Computed values

crystal	symmetry	method	result
triclinic SrMgCo(PO4)2	P-1, triclinic	r2SCAN+U	rms displacement of Sr along the a axis at 298 K 0.105 Å; RMS atomic displacement (Sr, b axis, 298 K) 0.092 Å; rms thermal displacement of Sr atoms parallel to c at 298 K 0.087 Å; rms displacement of Mg along the a axis at 298 K 0.078 Å; RMS atomic displacement (Mg, b axis, 298 K) 0.146 Å; rms thermal displacement of Mg atoms parallel to c at 298 K 0.117 Å
monoclinic K2ReI6 (potassium hexaiodorhenate)	P21/c, monoclinic	r2SCAN+rVV10	rms displacement of K along the a axis at 298 K 0.226 Å; RMS atomic displacement (K, b axis, 298 K) 0.217 Å; rms thermal displacement of K atoms parallel to c at 298 K 0.213 Å; rms displacement of Re along the a axis at 298 K 0.148 Å; RMS atomic displacement (Re, b axis, 298 K) 0.150 Å; rms thermal displacement of Re atoms parallel to c at 298 K 0.145 Å
La2HfO5	Pnma	r2SCAN meta-GGA	rms displacement of O along the a axis at 298 K 0.090 Å; RMS atomic displacement (O, b axis, 298 K) 0.079 Å; rms thermal displacement of O atoms parallel to c at 298 K 0.097 Å
agmantinite (Ag2MnSnS4)	-	r2SCAN meta-GGA	rms displacement of Sn along the a axis at 298 K 0.113 Å; RMS atomic displacement (Sn, b axis, 298 K) 0.118 Å; rms thermal displacement of Sn atoms parallel to c at 298 K 0.115 Å; rms displacement of S along the a axis at 298 K 0.136 Å; RMS atomic displacement (S, b axis, 298 K) 0.129 Å; rms thermal displacement of S atoms parallel to c at 298 K 0.129 Å
VSiF6	R-3	r2SCAN+U	rms thermal displacement of V atoms parallel to c at 298 K 0.078 Å; u_rms of V perpendicular to c at 298 K 0.082 Å; rms thermal displacement of Si atoms parallel to c at 298 K 0.075 Å; u_rms of Si perpendicular to c at 298 K 0.079 Å; rms thermal displacement of F atoms parallel to c at 298 K 0.108 Å; u_rms of F perpendicular to c at 298 K 0.106 Å
monoclinic NiFeS4	P21/c, monoclinic	r2SCAN meta-GGA	rms displacement of S along the a axis at 298 K 0.062 Å; RMS atomic displacement (S, b axis, 298 K) 0.062 Å; rms thermal displacement of S atoms parallel to c at 298 K 0.062 Å
monoclinic K3GdAs2S8	C2/c, monoclinic	r2SCAN+rVV10	rms displacement of As along the a axis at 298 K 0.126 Å; RMS atomic displacement (As, b axis, 298 K) 0.126 Å; rms thermal displacement of As atoms parallel to c at 298 K 0.134 Å; rms displacement of S along the a axis at 298 K 0.147 Å; RMS atomic displacement (S, b axis, 298 K) 0.155 Å; rms thermal displacement of S atoms parallel to c at 298 K 0.146 Å
CuFeAlO4	P21	r2SCAN+U	rms displacement of Al along the a axis at 298 K 0.063 Å; RMS atomic displacement (Al, b axis, 298 K) 0.071 Å; rms thermal displacement of Al atoms parallel to c at 298 K 0.066 Å; rms displacement of O along the a axis at 298 K 0.073 Å; RMS atomic displacement (O, b axis, 298 K) 0.086 Å; rms thermal displacement of O atoms parallel to c at 298 K 0.078 Å
tetragonal KAu2O4	I41/a, tetragonal	r2SCAN meta-GGA	rms thermal displacement of K atoms parallel to c at 298 K 0.122 Å; u_rms of K perpendicular to c at 298 K 0.129 Å; rms thermal displacement of Au atoms parallel to c at 298 K 0.067 Å; u_rms of Au perpendicular to c at 298 K 0.093 Å; rms thermal displacement of O atoms parallel to c at 298 K 0.088 Å; u_rms of O perpendicular to c at 298 K 0.118 Å
monoclinic PrTaO4 (praseodymium orthotantalate)	P21/c, monoclinic	r2SCAN meta-GGA	rms displacement of O along the a axis at 298 K 0.086 Å; RMS atomic displacement (O, b axis, 298 K) 0.084 Å; rms thermal displacement of O atoms parallel to c at 298 K 0.078 Å
tetragonal Ba2Fe2OS2F2	I4/mmm, tetragonal	r2SCAN meta-GGA	rms thermal displacement of S atoms parallel to c at 298 K 0.089 Å; u_rms of S perpendicular to c at 298 K 0.093 Å; rms thermal displacement of F atoms parallel to c at 298 K 0.110 Å; u_rms of F perpendicular to c at 298 K 0.102 Å
monoclinic Y2SnTe4	C2/m, monoclinic	r2SCAN+rVV10	rms displacement of Te along the a axis at 298 K 0.117 Å; RMS atomic displacement (Te, b axis, 298 K) 0.109 Å; rms thermal displacement of Te atoms parallel to c at 298 K 0.111 Å
orthorhombic CsLuCdTe3	Cmcm, orthorhombic	r2SCAN+rVV10	rms displacement of Cd along the a axis at 298 K 0.127 Å; RMS atomic displacement (Cd, b axis, 298 K) 0.153 Å; rms thermal displacement of Cd atoms parallel to c at 298 K 0.115 Å; rms displacement of Te along the a axis at 298 K 0.115 Å; RMS atomic displacement (Te, b axis, 298 K) 0.124 Å; rms thermal displacement of Te atoms parallel to c at 298 K 0.112 Å
orthorhombic Rb3CoO2	Pnma, orthorhombic	r2SCAN meta-GGA	rms displacement of O along the a axis at 298 K 0.147 Å; RMS atomic displacement (O, b axis, 298 K) 0.191 Å; rms thermal displacement of O atoms parallel to c at 298 K 0.149 Å
monoclinic Ca2GeO4 (calcium orthogermanate)	P21/c, monoclinic	r2SCAN meta-GGA	rms displacement of Ca along the a axis at 298 K 0.092 Å; RMS atomic displacement (Ca, b axis, 298 K) 0.084 Å; rms thermal displacement of Ca atoms parallel to c at 298 K 0.090 Å; rms displacement of Ge along the a axis at 298 K 0.070 Å; RMS atomic displacement (Ge, b axis, 298 K) 0.065 Å; rms thermal displacement of Ge atoms parallel to c at 298 K 0.075 Å
Li2CoW2O8	P-1	r2SCAN+U	rms displacement of W along the a axis at 298 K 0.061 Å; RMS atomic displacement (W, b axis, 298 K) 0.061 Å; rms thermal displacement of W atoms parallel to c at 298 K 0.063 Å; rms displacement of O along the a axis at 298 K 0.080 Å; RMS atomic displacement (O, b axis, 298 K) 0.081 Å; rms thermal displacement of O atoms parallel to c at 298 K 0.083 Å
LiGdO2	Pnma	r2SCAN meta-GGA	rms displacement of O along the a axis at 298 K 0.082 Å; RMS atomic displacement (O, b axis, 298 K) 0.082 Å; rms thermal displacement of O atoms parallel to c at 298 K 0.081 Å
rhombohedral NiCo4VS8	R3m, rhombohedral	r2SCAN meta-GGA	rms thermal displacement of S atoms parallel to c at 298 K 0.070 Å; u_rms of S perpendicular to c at 298 K 0.069 Å
Sr4Ca3MnO8	R-3m	r2SCAN+U	rms thermal displacement of O atoms parallel to c at 298 K 0.092 Å; u_rms of O perpendicular to c at 298 K 0.095 Å
rhombohedral InSnTe	R-3m, rhombohedral	r2SCAN+rVV10	u_rms of In perpendicular to c at 298 K 0.145 Å; u_rms of Te perpendicular to c at 298 K 0.136 Å
CuAu-I-type MnPd	-	r2SCAN meta-GGA	rms thermal displacement of Mn atoms parallel to c at 298 K 0.070 Å; u_rms of Mn perpendicular to c at 298 K 0.074 Å; rms thermal displacement of Pd atoms parallel to c at 298 K 0.073 Å; u_rms of Pd perpendicular to c at 298 K 0.068 Å
baddeleyite-type NbON	P21/c	r2SCAN meta-GGA	rms displacement of N along the a axis at 298 K 0.065 Å; RMS atomic displacement (N, b axis, 298 K) 0.060 Å; rms thermal displacement of N atoms parallel to c at 298 K 0.060 Å
GdCuO2	P63/mmc	r2SCAN meta-GGA	rms thermal displacement of Gd atoms parallel to c at 298 K 0.119 Å; u_rms of Gd perpendicular to c at 298 K 0.069 Å; rms thermal displacement of Cu atoms parallel to c at 298 K 0.079 Å; u_rms of Cu perpendicular to c at 298 K 0.129 Å; rms thermal displacement of O atoms parallel to c at 298 K 0.083 Å; u_rms of O perpendicular to c at 298 K 0.094 Å
γ-sodium tetrafluoroberyllate	-	r2SCAN meta-GGA	rms displacement of F along the a axis at 298 K 0.126 Å; RMS atomic displacement (F, b axis, 298 K) 0.120 Å; rms thermal displacement of F atoms parallel to c at 298 K 0.113 Å